First-principles data

| Crystal | Space group | Functional | Volume of the unit cell [Å³] | Number of formula units Z | Volume per atom [Å³] |
|---|---|---|---|---|---|
| Sr2MoWO8 | #82 | DFT (PBE) | 365.2 | 2 | 15.22 |